Compound, Space group, Functional, Atomic volume [Å3/atom]
MgSc4Zr, "P4/mmm, tetragonal", DFT (r2SCAN), 24.1
Fe13Ni3, "Amm2, orthorhombic", DFT (r2SCAN), 11.6